Calculated properties

According to PET-OMat-S (machine-learned potential), Y3ScCu4 (Im-3m) has a unit cell volume (16 atoms) of 319.7 Å³.

According to r2SCAN+rVV10, BiSc2S3Br3 (P2_1/m) has a cell volume of 490.0 Å³ and a number of atoms in the cell of 18.

At the r²SCAN level, PuAgSn (P6_3/mmc) shows a conventional cell volume (Z = 2) of 141.7 Å³ and a volume per atom of 23.61 Å³.

At the MACE-MPA-0 (machine-learned potential) level, Zr2WSiO8 (R3m) shows a volume of the unit cell (hexagonal axes, 36 atoms) of 948.4 Å³.

At the MS2 level, Y5Pb3 (P63/mcm) shows a cell volume V of 462.9 Å³ and a number of atoms in the cell of 16.

At the r²SCAN level, ordered Cs0.75Rb0.25Au (P-3m1) shows a volume of the unit cell of 369.6 Å³ and a number of atoms in the cell of 8.

According to r2SCAN+rVV10, SrSnSe2 (Pmn2_1) has a unit-cell volume (Z = 2) of 233.4 Å³.

According to r²SCAN, Hf2Nb3C2 (I4/mmm) has a unit cell volume of 213.6 Å³, a number of atoms in the cell of 14 and a volume per atom of 15.26 Å³.